monoclinic disilver carbonate by PBEsol, with HSE06's band energies (remark: not converged) → momentum scattering time of holes 5 fs, hole weighted mobility μw 29 cm²/(V s)